Calculated properties

wurtzite indium(III) nitride (P6$_3$mc)
functional: r²SCAN
unit cell volume: 62.37 Å³
number of atoms in the cell: 4

zinc-blende cuprous iodide
functional: GGA-PBEsol
unit cell volume: 209.9 Å³
number of atoms in the cell: 8

Ba$_5$Zn$_6$ (Cmmm)
functional: r2SCAN+rVV10
unit cell volume: 711.3 Å³
number of formula units Z: 2

24R-silicon carbide
functional: PET-MAD-S 1.6 (machine-learned potential)
unit cell volume (hexagonal axes): 496.8 Å³
number of formula units Z: 24